Cr2MoWN4 (Fmm2)
functional: PET-OMat-S (machine-learned potential)
volume of the unit cell: 296.0 Å³
number of formula units Z: 4
volume per atom: 9.250 Å³